With HISS, we obtain for tetragonal MgNiGa (I4mm) a c13 of 56.54 GPa, a c33 of 111.9 GPa, a c44 of 75.55 GPa, a Poisson's ratio (Hill) of 0.231, a polycrystalline longitudinal sound velocity of 5.215 km s⁻¹ and a polycrystalline shear wave velocity of 3.083 km s⁻¹. With r²SCAN, we obtain for a VP4 contact on β-Ga2O3(010) an interfacial energy σ of 1.59 J/m2. Calculations on MoRuHg (I4mm) with optB88-vdW yield an average volume per atom of 17.4 Å3/atom. With r2SCAN with HSE06 band edges, we obtain for N_O in pyrochlore lutetium stannate (Wyckoff position 48f (0.41, 0.12, 0.12), at the chemical potential limit most favorable to the defect) a defect formation energy of the +2 charge state for E_F at the valence band edge of 0.92 eV, a defect formation energy of the +1 charge state for E_F at the valence band edge of 2.06 eV, a defect formation energy of the 0 charge state for E_F at the valence band edge of 3.26 eV and a defect formation energy of the -1 charge state for E_F at the valence band edge of 5.24 eV. Calculations on monoclinic Sr2Pb(OH)8 (P21/c) with HSE06 yield a calculated band-gap energy of 4.21 eV. Calculations on a (11-20) slab of hexagonal LaRu (P63/mmc) (film thickness 7.3 Å) with HISS yield a calculated band-gap energy of 0.00 eV. Calculations on triclinic sodium dimolybdate (P-1) with r2SCAN + SOC yield a valence-band spin splitting Δ_v of 0.00 meV, a spin-splitting coefficient α_VB of 0.00 eV Å, a spin-splitting energy ΔE (CB) of 0.00 meV and a conduction-band spin-splitting coefficient α of 0.00 eV Å. Calculations on Sc3Cu6Ga5 (Immm) with r²SCAN yield a L* (CIELAB colour) of 77, an a* of 4, a CIELAB yellow-blue coordinate b* of 7 and a CIELAB chroma C* of 8. Calculations on tetragonal LaPtGa6 (P4/mmm) with r²SCAN yield a G of 35.3 GPa, an elastic modulus (E) of 94.2 GPa, a transverse contraction ratio of 0.33, a mass per unit volume of 8.21 g/cc, a hydrostatic bulk modulus of 93.8 GPa and a universal anisotropy index A^U of 0.10. With r2SCAN+D4, we obtain for In2GaAlP4 (Cm) (-3.6% biaxial strain in the (100) plane) a total energy per atom referenced to zero strain of 32.96 meV per atom and a mean in-plane normal stress in the tension-positive convention of -6.745 GPa. Calculations on monoclinic Pt2Se (Pm) with r2SCAN+rVV10 yield an average volume per atom of 18.2 Å3/atom. With r²SCAN, we obtain for He_i[0] in trigonal La3RhIn3Sn2 (P31m) (pure-element reservoirs, 27-atom supercell) a formation energy E_f of 1.46 eV. With SG4, we obtain for trigonal Ca3Au2Cd2Sb4 (P-3m1) a ΔE_f of -0.62 eV per atom. With RPA, on RPBE's structures, we obtain for a (10-1) slab of monoclinic Li2Pd2Be (Pm) a H adsorption energy (RPA) of -0.52 eV. With r²SCAN, we obtain for orthorhombic LuCu3Al2 (Cmmm) a first-neighbor distance r(Cu–Cu) of 2.48 Å, a distance between the nearest copper and aluminum atoms of 2.52 Å and a distance between the nearest lutetium and copper atoms of 2.90 Å. Calculations on Zn on In's site in wurtzite InN (P63mc) (in equilibrium with the phases into which the crystal would decompose) with r2SCAN with HSE06 band edges yield a defect formation energy of the 0 charge state for E_F at the valence band edge of 2.12 eV and a defect formation energy of the -1 charge state for E_F at the valence band edge of 2.21 eV.